DFT (r2SCAN) predicts that As4BeGe2Zn (space group I-42m) has a shear modulus G of 50.8 GPa, a modulus of elasticity in tension of 124 GPa, a transverse contraction ratio of 0.22, a density ρ of 5.12 g/cm³, a bulk modulus B of 73.8 GPa and an AU of 0.38.
DFT (r2SCAN) predicts that PtP2O6 (space group Pmna) has a shear modulus G of 21.6 GPa, a modulus of elasticity in tension of 54.4 GPa, a transverse contraction ratio of 0.26, a density ρ of 4.79 g/cm³, a bulk modulus B of 29.7 GPa and an AU of 2.8.